{"formula": "AlPd6Te", "sg": "No. 123", "xc": "r²SCAN+SOC", "cell volume [Å³]": 124.9, "number of formula units Z": 1, "volume per atom [Å³]": 15.61}
{"formula": "InGa2As3", "sg": "Cm", "xc": "DFT-PBEsol", "cell volume (12 atoms) [Å³]": 294.5}
{"formula": "UO2Br", "sg": "No. 63", "xc": "r²SCAN+rVV10", "cell volume [Å³]": 331.8, "number of formula units Z": 4}
{"formula": "SrIn2PbCl6", "sg": "No. 146", "xc": "DFT-PBEsol", "cell volume (hexagonal axes, Z = 3) [Å³]": 977.6, "volume per atom [Å³]": 32.59}